DFT results

- BaTe$_3$ (barium telluride) (space group P$\bar{4}$2$_1$m, no. 113), point defect N$_{\mathrm{Te}}$, site 4e at 0.2 0.7 0.5: HSE06 charge-state transition level (+1/0) referenced to the VBM 0.18 eV, charge-state transition level (+1/0) under the CBM 1.31 eV, charge-state transition level (0/-1) referenced to the VBM 0.61 eV, charge-state transition level (0/-1) under the CBM 0.88 eV
- Y-Ni-Cu compound Y$_3$Ni$_2$Cu (space group P4/mmm, no. 123): r²SCAN DOS at the Fermi level 0.65 per eV per atom
- CmZnAsO (space group P4/nmm, no. 129): HSE06 calculated bandgap energy 1.6 eV
- hexagonal PtSb(10$\bar{1}$1)/TiO$_2$(100) [P4$_2$/mnm] stack: r2SCAN+rVV10 with HSE06 band edges (remark: this method failed a lab check: a barrier's change between two metals on one substrate) electron barrier height 0.48 eV, hole barrier height 2.90 eV
- Mg-Cu-In compound MgCu$_8$In$_3$ (space group R3m, no. 160): r²SCAN V/N 14 Å³ per atom
- LaBiSb (lanthanum bismuth antimonide) (space group Cmcm, no. 63): r2SCAN+rVV10 shortest Sb–Sb distance 3.24 Å, shortest Bi–Bi distance 3.27 Å, nearest-neighbour bond length d(La–Bi) 3.32 Å
- Ge1 Li4 O4 (space group Cmcm, no. 63), point defect Li$_{\mathrm{Ge}}$: r2SCAN with HSE06 band edges charge-state transition level (-2/-3) referenced to the VBM 4.92 eV, charge-state transition level (-2/-3) under the CBM 1.27 eV
- Y-Ag-In compound YAgIn (space group P$\bar{6}$m2, no. 187): r²SCAN absorption cross section per unit volume of a small sphere in water from 400 to 700 nm 21 μm²/μm³, absorption cross section per unit volume of a small sphere in water from 700 to 1350 nm 7.0 μm²/μm³
- La-Co-Rh compound La$_6$CoRh$_2$ (space group P2$_1$/c, no. 14): r²SCAN La 5d contribution to N(E$_F$) in states per eV per La atom 1.06, La 4f contribution to N(E$_F$) in states per eV per La atom 0.097, Co 3d contribution to N(E$_F$) in states per eV per Co atom 0.36, Rh 4d contribution to N(E$_F$) in states per eV per Rh atom 0.20
- ZrGe on Ge(001): r²SCAN interface energy E$_{int}$ 1.41 J/m^2
- KSrZnF$_6$ (potassium strontium zinc fluoride) (space group Imma, no. 74): r2SCAN + spin-orbit coupling Zn orbital moment for magnetization along the b axis 0.009 μB, orbital magnetic moment of zinc with spins along c 0.011 μB
- Ca-Cu-Ga compound Ca$_5$Cu$_2$Ga (space group I4/mcm, no. 140): r²SCAN ħΩ_p 2.4 eV, ⟨v_F²⟩^(1/2) 0.32 ×10⁶ m/s, ω$_{log}$ 10 meV, coupling-weighted RMS phonon energy 13 meV, EPC constant λ × second moment of the phonon energy ⟨ω²⟩ 51 meV², phonon energy at which the cumulative electron-phonon coupling λ(ω) reaches half its total 11 meV
- Sc$_2$ZrTaN$_5$ (scandium zirconium tantalum nitride) (space group Cmc2$_1$, no. 36): r²SCAN magnetic moment 0.0 μ_B/atom
- Co(IO3)4 (space group P21): r2SCAN+U bulk modulus B$_0$ 26 GPa
- Cd2 Se1 Te1 (space group P$\bar{4}$m2, no. 115): r²SCAN calculated smallest direct gap 0.92 eV
- CsK4F5 (space group C2/m): r²SCAN CBM effective mass 0.51 m₀
- Tl4PuCl7 (space group C2/m): r2SCAN+rVV10 magnitude of the Pu spin magnetic moment with spin-orbit coupling 4.50 μB
- C$_{11}$H$_{10}$CdN$_2$O$_5$ (space group P$\bar{1}$, no. 2): r2SCAN+rVV10 E_above_hull 155 meV per atom, cohesion energy 5.04 eV atom⁻¹, crystallographic density D$_x$ 2.14 g/cc
- monoclinic InSe: r2SCAN+rVV10 and r2SCAN Frohlich constant for electrons 0.489, electron polaron stabilization energy 12 meV, electron effective mass including polaronic renormalisation 0.27 m₀, hole polaron coupling constant (Froehlich alpha) 0.538, binding energy E$_{pol}$ of a hole polaron 13 meV, polaron effective mass m$_p$* (holes) 0.34 m₀
- SrZnO$_2$ (strontium zinc oxide) (space group Pnma, no. 62): r2SCAN+rVV10 hole effective mass in the heaviest direction 30.96 m₀, splitting between the top two valence bands at the VBM 0.01 eV, closest approach in energy of the top valence band to the next lower band around the VBM 0.00 eV, magnitude of the exchange splitting of the valence band edge 0.00 eV
- UAu4Ge2 (space group Cmmm): r²SCAN (remark: the magnetic order is undecided) magnetic moment 0.0 μ_B/atom
- Mg$_3$NiSi$_3$ (magnesium nickel silicide) (space group C2/m, no. 12): r²SCAN principal component of the electric field gradient at the nickel site 1.95 ×10²¹ V/m², quadrupole asymmetry parameter for nickel 0.27, absolute value of eQV_zz/h at the nickel nucleus 7.63 MHz, frequency of the uppermost Ni NQR line 3.86 MHz
- Gd1 O8 Rb1 S2 (space group P2/c, no. 13): r²SCAN formation energy -2.2 eV atom⁻¹
- Y-Pd-Ga compound Y$_6$Pd$_5$Ga (space group Cmmm, no. 65): r²SCAN reflectivity at 450 nm 30 %, reflectivity at 550 nm 42 %, reflectivity at 633 nm 53 %, reflectivity at 650 nm 56 %
- K2 Mo1 O2 S2 (space group C2/c, no. 15), at 300 K: r2SCAN+rVV10 frequency ω at which the normalized cumulative κ$_L$ of 100 nm grains reaches 50% 44 cm⁻¹, frequency ω at which the normalized cumulative κ$_L$ of 100 nm grains reaches 90% 119 cm⁻¹
- Br1 Cl1 Fr1 (space group I4/mmm, no. 139): r2SCAN+rVV10 principal component of the electric field gradient at the chlorine site 8.77 ×10²¹ V/m², quadrupole asymmetry parameter for chlorine 0.00, absolute value of eQV_zz/h at the chlorine nucleus 17.3 MHz, frequency of the uppermost Cl NQR line 8.66 MHz
- Cd1 Cl2 I2 Tl2 (space group I4/mmm, no. 139): r2SCAN+rVV10 E_above_hull 15 meV per atom, cohesion energy 2.68 eV atom⁻¹, crystallographic density D$_x$ 6.07 g/cc, DFT+SOC formation energy -0.971 eV atom⁻¹
- C$_{15}$H$_{18}$Cl$_2$O (space group C2, no. 5): r2SCAN+rVV10 calculated smallest direct gap 4.28 eV
- Ca-Ag-Sn compound Ca$_2$Ag$_2$Sn$_3$ (space group Cmcm, no. 63): r²SCAN Fermi-level DOS including spin-orbit effects 0.35 per eV per atom
- Ga2 S1 Te2 (space group Cc, no. 9), temperature: 300, mass of: S, mass: 79.0: Boltzmann equation in r2SCAN+rVV10, with S's mass set to 79 directionally averaged κ$_L$ at 300 K from the r2SCAN phonon BTE with one element's mass altered 4.20 W/(m K), lattice thermal conductivity along the most conductive direction at 300 K (BTE, r2SCAN, atomic mass of one element changed) 5.28 W/(m K), minimum over directions of the lattice thermal conductivity κ$_l$ at 300 K from r2SCAN Boltzmann transport with mass substitution on one element 3.40 W/(m K), r2SCAN-BTE phonon thermal conductivity anisotropy factor (highest/lowest direction) at 300 K after changing the atomic mass of one element 1.55, r2SCAN BTE isotope-pure κ$_{ph}$ at T = 300 K, averaged over directions, with one element assigned a different mass 4.25 W/(m K), average phonon linewidth-to-frequency ratio at 300 K from the r2SCAN Boltzmann transport equation with the mass of one element modified 1.25 %
- ZrMnP (zirconium manganese phosphide) (space group Pnma, no. 62): r²SCAN principal component of the electric field gradient at the zirconium site -2.27 ×10²¹ V/m², quadrupole asymmetry parameter for zirconium 0.04, absolute value of eQV_zz/h at the zirconium nucleus 9.66 MHz, frequency of the uppermost Zr NQR line 2.90 MHz, principal component of the electric field gradient at the manganese site -1.28 ×10²¹ V/m², quadrupole asymmetry parameter for manganese 0.99
- Ge1 Pb4 Sn3 (space group P$\bar{4}$3m, no. 215): PBEsol frequency of the lowest Γ-point optical mode (negative values denote imaginary frequencies) 16.18 cm⁻¹